{"formula": "DyRu2BP", "sg": "Cmcm", "xc": "HSE06", "unit-cell volume [Å³]": 294.9, "number of formula units Z": 4}
{"formula": "HfMo2VO8", "sg": "C222", "xc": "PBEsol", "remark": "not the ground state; doubtful: the cell isn't fully relaxed", "volume of the unit cell (Z = 2) [Å³]": 297.5}
{"formula": "Rb6Zn2Te7", "sg": "Cmmm", "xc": "r²SCAN+rVV10", "volume of the unit cell [Å³]": 1209, "number of atoms in the cell": 30, "volume per atom [Å³]": 40.29}
{"formula": "Al2Si2O7", "sg": "P-1", "xc": "HSE06", "unit cell volume [Å³]": 114.8, "number of formula units Z": 1}
{"formula": "BeCu2GeS4", "sg": "Ama2", "xc": "HSE06", "unit cell volume [Å³]": 557.9, "number of formula units Z": 4}
{"formula": "Y2ZnO2", "sg": "I4/mmm", "xc": "r2SCAN", "volume of the conventional unit cell (Z = 2) [Å³]": 180.7}
{"formula": "IrNi3Ag4", "sg": "R3m", "xc": "PBEsol", "unit-cell volume (hexagonal axes) [Å³]": 336.4, "number of formula units Z": 3}
{"formula": "InAl3P4", "sg": "Cm", "xc": "PBEsol", "volume of the unit cell [Å³]": 345.3, "number of formula units Z": 2}
{"formula": "AlVO4", "sg": "F-43m", "xc": "r2SCAN", "volume of the unit cell (24 atoms) [Å³]": 504.0, "volume per atom [Å³]": 21.00}
{"formula": "KVWO6", "sg": "Pna21", "xc": "r2SCAN", "unit-cell volume [Å³]": 541.4, "number of formula units Z": 4}
{"formula": "CaMgGa2Al", "sg": "I-4m2", "xc": "MACE-MPA-0 (machine-learned potential)", "conventional cell volume [Å³]": 214.1, "number of formula units Z": 2, "volume per atom [Å³]": 21.41}
{"formula": "YS2", "sg": "Immm", "xc": "PBEsol", "volume of the conventional unit cell [Å³]": 260.6, "number of atoms in the cell": 12}
{"formula": "HfNi6Ge6", "sg": "P6/mmm", "xc": "r2SCAN", "cell volume (13 atoms) [Å³]": 171.8}
{"formula": "Ce2ZnNiN", "sg": "P4/mmm", "xc": "MACE-MPA-0 (machine-learned potential)", "cell volume [Å³]": 91.86, "number of atoms in the cell": 5}
{"formula": "half-Heusler YAuSn", "xc": "r2SCAN", "cell volume V (Z = 4) [Å³]": 300.5}
{"formula": "cadmium cyanamide", "sg": "R-3m", "xc": "PET-OMat-S (machine-learned potential)", "volume of the unit cell (hexagonal axes) [Å³]": 164.7, "number of formula units Z": 3}
{"formula": "TbNiBi", "sg": "F-43m", "xc": "MACE-MPA-0 (machine-learned potential)", "volume of the unit cell (12 atoms) [Å³]": 274.7, "volume per atom [Å³]": 22.89}
{"formula": "WSnS4", "sg": "P1", "xc": "rVV10", "cell volume [Å³]": 131.0, "number of formula units Z": 1}
{"formula": "PtIrSi", "sg": "F-43m", "xc": "PBE", "unit cell volume (Z = 4) [Å³]": 183.6}
{"formula": "BaLa2Cu2O6", "sg": "I4/mmm", "xc": "r2SCAN", "cell volume V (Z = 2) [Å³]": 308.0}
{"formula": "Sr2CdAl7", "sg": "P-4m2", "xc": "r2SCAN", "volume of the conventional unit cell [Å³]": 225.6, "number of atoms in the cell": 10}
{"formula": "Sc(H2PO2)3", "sg": "R-3", "xc": "r2SCAN", "unit cell volume (hexagonal axes, 96 atoms) [Å³]": 1105, "volume per atom [Å³]": 11.51}
{"formula": "MgLaCuGa2", "sg": "I-4m2", "xc": "AM05", "unit-cell volume (10 atoms) [Å³]": 199.4}
{"formula": "Sc6In2O", "sg": "Fm-3m", "xc": "r2SCAN", "unit-cell volume [Å³]": 726.1, "number of formula units Z": 4, "volume per atom [Å³]": 20.17}
{"formula": "YAg2AsSe4", "sg": "P2/m", "xc": "r2SCAN", "unit cell volume (8 atoms) [Å³]": 183.1, "volume per atom [Å³]": 22.89}
{"formula": "Ba2YAgO4", "sg": "P4/mmm", "xc": "vdW-DF3-opt1", "cell volume V (8 atoms) [Å³]": 158.9, "volume per atom [Å³]": 19.86}
{"formula": "ZnPb3", "sg": "Fm-3m", "xc": "MACE-MPA-0 (machine-learned potential)", "unit cell volume (16 atoms) [Å³]": 462.1, "volume per atom [Å³]": 28.88}
{"formula": "Li2BaCaSbAs", "sg": "C2/m", "xc": "HSE06", "volume of the unit cell (24 atoms) [Å³]": 616.6}
{"formula": "Mg4PI5", "sg": "P-62m", "xc": "PBE", "volume of the conventional unit cell (Z = 1) [Å³]": 358.4}
{"formula": "Cu3Sc3SiSe8", "sg": "P-4", "xc": "r2SCAN", "volume of the conventional unit cell [Å³]": 369.3, "number of formula units Z": 1}
{"formula": "NaLiS", "sg": "P4/nmm", "xc": "r2SCAN", "unit cell volume [Å³]": 104.5, "number of atoms in the cell": 6}
{"formula": "Cs2AlTe2I", "sg": "I-4m2", "xc": "r2SCAN", "unit cell volume [Å³]": 483.8, "number of formula units Z": 2, "volume per atom [Å³]": 40.32}